Calculated properties

## TiMo2Al in Fm-3m
r²SCAN results
conventional cell volume (16 atoms): 246.4 Å³
volume per atom: 15.40 Å³

## Ca2LiPt4Ge3 in P-4m2
GGA-PBEsol results
cell volume (Z = 1): 179.9 Å³

## Sr3CaO4 in Pm-3m
HSE results
cell volume: 130.9 Å³
number of formula units Z: 1

## ScAl3N4 in P-43m
LAK results
volume of the unit cell: 92.30 Å³
number of formula units Z: 1

## lead titanium oxide in Pm-3m
GGA-PBE results
unit cell volume: 62.40 Å³
number of atoms in the cell: 5
volume per atom: 12.48 Å³

## CsH2I3 in P-1
r²SCAN+rVV10 results
unit cell volume: 415.7 Å³
number of formula units Z: 2

## Bi2Ga4O8(O2) in P2_1/c
r²SCAN+rVV10 results
cell volume: 399.7 Å³
number of atoms in the cell: 32

## CsNdHgSe3 in Cmcm
r²SCAN results
conventional cell volume: 799.7 Å³
number of formula units Z: 4
volume per atom: 33.32 Å³

## MgCo5(P2O7)4 in P-1
r²SCAN+U results
cell volume (Z = 1): 538.4 Å³

## BaSrMg12Zn8 in P-6m2
PET-OMAD-S (machine-learned potential) results
unit-cell volume (22 atoms): 465.8 Å³

## VW2TiSi8 in P4/mmm
PET-OMat-S (machine-learned potential) results
volume of the unit cell: 163.3 Å³
number of formula units Z: 1

## CaLaCrMoO6 in Pc
r²SCAN+U results
cell volume: 239.4 Å³
number of formula units Z: 2